{"compound": "R-phase FeBiO₃", "system": "(11-20) in-plane biaxial strain of +1%", "method": "HISS", "remark": "doubtful", "directional harmonic mean hole mass ⟨1/mh*⟩⁻¹ [m_0]": 1.983}
{"compound": "GaCdZnLiSe₄", "space_group": "I-4", "method": "r2SCAN meta-GGA", "directional harmonic mean hole mass ⟨1/mh*⟩⁻¹ [m_0]": 0.489}
{"compound": "CrNa₂OCl₅", "space_group": "Cm", "method": "vdW-DF-cx", "remark": "doubtful", "directional harmonic mean hole mass ⟨1/mh*⟩⁻¹ [m_0]": 5.911}
{"compound": "ordered AlP₀.₈As₀.₂", "space_group": "I-4", "method": "DFT (PBEsol)", "directional harmonic mean hole mass ⟨1/mh*⟩⁻¹ [m_0]": 0.325, "Voigt–Reuss–Hill shear modulus [GPa]": 44.41, "VRH Young's modulus [GPa]": 113.2, "elastic tensor component C11 [GPa]": 133.8, "elastic tensor component C12 [GPa]": 53.87}
{"compound": "Sn₃NO₄F₃", "space_group": "R3", "method": "DFT (PBEsol)", "directional harmonic mean hole mass ⟨1/mh*⟩⁻¹ [m_0]": 3.635}
{"compound": "Zn₂HgTe₃", "space_group": "C222₁", "method": "DFT (PBEsol)", "directional harmonic mean hole mass ⟨1/mh*⟩⁻¹ [m_0]": 0.112, "Voigt–Reuss–Hill shear modulus [GPa]": 20.20, "VRH Young's modulus [GPa]": 53.05, "polycrystalline Poisson's ratio ν (Hill average)": 0.313, "longitudinal wave velocity of the polycrystalline aggregate [km/s]": 3.351}
{"compound": "ZnMg₅Te₃Se₃", "space_group": "R3", "method": "GLLB-SC", "directional harmonic mean hole mass ⟨1/mh*⟩⁻¹ [m_0]": 0.484}
{"compound": "Zn3Cd2In2S8", "space_group": "F222", "method": "r2SCAN meta-GGA", "directional harmonic mean hole mass ⟨1/mh*⟩⁻¹ [m_0]": 0.567, "maximum zone-centre vibrational frequency of the computational cell [cm⁻¹]": 333.3, "excess enthalpy over a mechanical mixture of I-4m2 Zn₅In₂S₈ and I-4m2 Cd₅In₂S₈ [meV atom⁻¹]": 7.862}
{"compound": "Na₅H₄F", "space_group": "C2/m", "method": "DFT (PBEsol)", "directional harmonic mean hole mass ⟨1/mh*⟩⁻¹ [m_0]": 1.607}
{"compound": "B₃As₂N", "space_group": "Cmc2₁", "method": "DFT (PBEsol)", "directional harmonic mean hole mass ⟨1/mh*⟩⁻¹ [m_0]": 0.417, "Voigt–Reuss–Hill shear modulus [GPa]": 168.8, "VRH Young's modulus [GPa]": 389.4, "maximum zone-centre vibrational frequency of the computational cell [cm⁻¹]": 924.4, "excess enthalpy over a mechanical mixture of P63mc BN and P63mc BAs [meV atom⁻¹]": 322.2, "polycrystalline Poisson's ratio ν (Hill average)": 0.153}
{"compound": "RbY2CsS4", "space_group": "P-6m2", "method": "WC", "directional harmonic mean hole mass ⟨1/mh*⟩⁻¹ [m_0]": 0.768}
{"compound": "BeTe", "space_group": "F-43m", "system": "+1.6% biaxial strain in the (111) plane, other dimensions held", "method": "DFT-LDA", "directional harmonic mean hole mass ⟨1/mh*⟩⁻¹ [m_0]": 0.293}